DFT results

Within r2SCAN shifted to the HSE06 gap, Ce2(CN2)NCl [Cmmm] is found to have a n (E ∥ a, λ = 589 nm) of 2.80, an index of refraction for b-polarized light (589 nm) of 2.94 and a refractive index at 589 nm for light polarized along c of 2.78.

Y2ZrS5 [Pnma, #62] was studied in r2SCAN shifted to the HSE06 gap, where its n (E ∥ a, λ = 589 nm) equals 3.01, its index of refraction for b-polarized light (589 nm) equals 3.11 and its refractive index at 589 nm for light polarized along c equals 3.01.

Within r2SCAN shifted to the HSE06 gap, Rb2LiRh3F12 [R-3m, #166] is found to have a refractive index perpendicular to the c axis at 589 nm of 1.74 and a refractive index at 589 nm for light polarized along c of 1.67.

Within r2SCAN+U shifted to the HSE06 gap, Cr(OH)F [P212121] is found to have a n (E ∥ a, λ = 589 nm) of 1.74, an index of refraction for b-polarized light (589 nm) of 1.74 and a refractive index at 589 nm for light polarized along c of 1.72.

Within r2SCAN+rVV10 shifted to the HSE06 gap, K2NaLuP2 [Ibam, #72] is found to have a n (E ∥ a, λ = 589 nm) of 2.48, an index of refraction for b-polarized light (589 nm) of 2.49 and a refractive index at 589 nm for light polarized along c of 2.69.

Within r2SCAN shifted to the HSE06 gap, La2HgO2S2 [P42/nmc, #137] is found to have a refractive index perpendicular to the c axis at 589 nm of 2.60 and a refractive index at 589 nm for light polarized along c of 2.57.

Rb8Fe2O7 [P21/c, #14] was studied in r2SCAN+U shifted to the HSE06 gap, where its index of refraction for b-polarized light (589 nm) equals 1.79, its index of refraction at 16° to the a-axis for a wavelength of 589 nm equals 1.80 and its n(589 nm) at 45° from c equals 1.82.

BaEu2Ti2O7 [I4/mmm] was studied in r2SCAN shifted to the HSE06 gap, where its refractive index perpendicular to the c axis at 589 nm equals 1.26 and its refractive index at 589 nm for light polarized along c equals 1.81.

Within r2SCAN shifted to the HSE06 gap, BaPu(PO4)2 [C2/m, #12] is found to have an index of refraction for b-polarized light (589 nm) of 1.71, an index of refraction at 24° to the a-axis for a wavelength of 589 nm of 1.73 and a n(589 nm) at 28° from c of 1.78.

Sr2TiS8O28 [P21/c, #14] was studied in r2SCAN shifted to the HSE06 gap, where its index of refraction at 13° to the a-axis for a wavelength of 589 nm equals 1.63, its n(589 nm) at 37° from c equals 1.65 and its index of refraction for b-polarized light (589 nm) equals 1.66.

Within r2SCAN+U shifted to the HSE06 gap, Ba3MnTi2O9 [P-3m1] is found to have a refractive index perpendicular to the c axis at 589 nm of 2.52 and a refractive index at 589 nm for light polarized along c of 2.53.

Within r2SCAN shifted to the HSE06 gap, NH4Ho(SO4)2·H2O [P21/c, #14] is found to have an index of refraction for b-polarized light (589 nm) of 1.60, an index of refraction at 52° to the a-axis for a wavelength of 589 nm of 1.62 and a n(589 nm) at 23° from c of 1.62.

Within r2SCAN+U+rVV10 shifted to the HSE06 gap, RbFeInCl6 [C2] is found to have a n(589 nm) at 11° from c of 1.73, an index of refraction for b-polarized light (589 nm) of 1.75 and an index of refraction at 11° to the a-axis for a wavelength of 589 nm of 1.76.

Within r2SCAN+U shifted to the HSE06 gap, SrAg2CoF8 [P1, #1] is found to have a refractive index at 589 nm for light polarized at 29° to b of 1.89, an index of refraction at 31° to the a-axis for a wavelength of 589 nm of 2.04 and a n(589 nm) at 20° from c of 2.46.

LaTiVO6 [P3, #143] was studied in r2SCAN shifted to the HSE06 gap, where its refractive index perpendicular to the c axis at 589 nm equals 2.37 and its refractive index at 589 nm for light polarized along c equals 2.15.

Within r2SCAN+rVV10 shifted to the HSE06 gap, HgH4TeO6 [Pna21, #33] is found to have a n (E ∥ a, λ = 589 nm) of 1.80, an index of refraction for b-polarized light (589 nm) of 1.89 and a refractive index at 589 nm for light polarized along c of 1.79.

jadarite NaLiHSiB3O8 was studied in r2SCAN shifted to the HSE06 gap, where its n(589 nm) at 9° from c equals 1.52, its index of refraction for b-polarized light (589 nm) equals 1.55 and its refractive index (589 nm, nearly ⊥ bc plane) equals 1.57.

C9H8MnO6 [P21, #4] was studied in r2SCAN+rVV10 shifted to the HSE06 gap, where its index of refraction at 46° to the a-axis for a wavelength of 589 nm equals 1.70, its index of refraction for b-polarized light (589 nm) equals 1.72 and its n(589 nm) at 44° from c equals 1.84.

Within r2SCAN shifted to the HSE06 gap, AcAlF6 [R-3m, #166] is found to have a refractive index perpendicular to the c axis at 589 nm of 1.53 and a refractive index at 589 nm for light polarized along c of 1.55.

Within r2SCAN+D3(BJ), Ga6As3P2Sb [Cm, #8] (under uniaxial strain of +3% in the [001] direction) (remark: doubtful) is found to have a refractive index at 589 nm of 4.040 and an optical constant k at λ = 589 nm of 1.373.

Within r2SCAN shifted to the HSE06 gap, Na2Ni2NpSe4 [P-1, #2] is found to have a refractive index at 589 nm for light polarized at 11° to b of 2.59, an index of refraction at 26° to the a-axis for a wavelength of 589 nm of 2.25 and a refractive index approximately perpendicular to (001) at a wavelength of 589 nm of 2.71.

AgCd2PuO6 [R3, #146] was studied in r2SCAN shifted to the HSE06 gap, where its refractive index perpendicular to the c axis at 589 nm equals 3.59 and its refractive index at 589 nm for light polarized along c equals 3.87.

Within r2SCAN+rVV10 shifted to the HSE06 gap, TiHSeCl [R3m, #160] is found to have a refractive index perpendicular to the c axis at 589 nm of 3.82 and a refractive index at 589 nm for light polarized along c of 2.91.

Within r2SCAN shifted to the HSE06 gap, ZnBeSe2 [I-42d] is found to have a refractive index perpendicular to the c axis at 589 nm of 2.54 and a refractive index at 589 nm for light polarized along c of 2.50.

Within r2SCAN shifted to the HSE06 gap+SOC, KSbI4 [C2/m] is found to have a n(589 nm) at 26° from c of 2.77, an index of refraction at 40° to the a-axis for a wavelength of 589 nm of 2.94 and an index of refraction for b-polarized light (589 nm) of 3.05.

C16H24N6O10 [P-1, #2] was studied in r2SCAN+rVV10 shifted to the HSE06 gap, where its index of refraction at 18° to the a-axis for a wavelength of 589 nm equals 1.58, its n(589 nm) at 19° from c equals 2.04 and its refractive index at 589 nm for light polarized at 22° to b equals 2.55.

TlGdZnS3 [Cmcm, #63] was studied in r2SCAN+rVV10 shifted to the HSE06 gap, where its n (E ∥ a, λ = 589 nm) equals 2.67, its index of refraction for b-polarized light (589 nm) equals 2.60 and its refractive index at 589 nm for light polarized along c equals 2.61.

K3SnIrCl8 [Pmn21, #31] was studied in r2SCAN+rVV10 shifted to the HSE06 gap, where its n (E ∥ a, λ = 589 nm) equals 1.84, its index of refraction for b-polarized light (589 nm) equals 1.94 and its refractive index at 589 nm for light polarized along c equals 1.88.

Within r2SCAN+rVV10 shifted to the HSE06 gap, Cs2BaSnO4 [I-4, #82] is found to have a refractive index perpendicular to the c axis at 589 nm of 1.82 and a refractive index at 589 nm for light polarized along c of 1.78.

α-BaSn(PO4)2 was studied in r2SCAN shifted to the HSE06 gap, where its refractive index (589 nm, nearly ⊥ bc plane) equals 1.65, its index of refraction for b-polarized light (589 nm) equals 1.65 and its n(589 nm) at 6° from c equals 1.69.

CsLiPb2Br6 [R3, #146] was studied in r2SCAN shifted to the HSE06 gap+SOC, where its refractive index perpendicular to the c axis at 589 nm equals 2.28 and its refractive index at 589 nm for light polarized along c equals 2.33.

C6H8N4O4 [Cc] was studied in r2SCAN+rVV10 shifted to the HSE06 gap, where its n(589 nm) at 37° from c equals 1.61, its index of refraction for b-polarized light (589 nm) equals 1.82 and its index of refraction at 32° to the a-axis for a wavelength of 589 nm equals 1.90.